Simulation summary

spin-polarised G0W0 from HSE06 run on Mn2CdO3 (No. 44), start: HSE06 finished: margin from the conduction edge up to the lowest empty d level by G0W0 from HSE06 = 4.53 eV
spin-polarised G0W0 from HSE06 run on CrInO3 (No. 148), start: HSE06 finished: margin from the conduction edge up to the lowest empty d level by G0W0 from HSE06 = 0.70 eV
spin-polarised G0W0 from HSE06 run on CdCrF6 (R-3) finished: margin from the conduction edge up to the lowest empty d level by G0W0 from HSE06 = 0.00 eV
spin-polarised G0W0 from HSE06 run on iron(II) oxide (No. 119), start: HSE06 finished: margin from the conduction edge up to the lowest empty d level by G0W0 from HSE06 = 2.00 eV
spin-polarised G0W0 from HSE06 run on Ni2Ag3F7 (No. 8), start: HSE06 finished: margin from the conduction edge up to the lowest empty d level by G0W0 from HSE06 = 2.51 eV